Calculated properties

| crystal | space group | case | theory | result |
|---|---|---|---|---|
| tetragonal TlHBr2 (100) surface | I4/mcm, No. 140 | 14.7 Å thick | DFT (r2SCAN) | surface electron affinity 3.3 eV |
| cubic Tb4Rh7Sb6 | Im-3m, No. 229 | - | DFT (r2SCAN) | plasma frequency 2.53 eV; rms Fermi velocity 3.25 ×10⁵ m/s; resistivity times mean free path 25.4 ×10⁻¹⁶ Ω m² |
| Ba3Y2O6 | I4/mmm | - | DFT (r2SCAN) | shear modulus 37 GPa; Young's modulus 99 GPa |
| orthorhombic NiCuZn2 | Pmmn, No. 59 | - | DFT (r2SCAN) | colour CIELAB (L*) 78; colour CIELAB (a*) 5; colour CIELAB (b*) 0.00; colour CIELAB (C*) 5 |